Y₃Fe₂Sn₄ (space group P1̄, No. 2); r²SCAN; C45 -0.4 GPa; C46 3.5 GPa; C56 8.5 GPa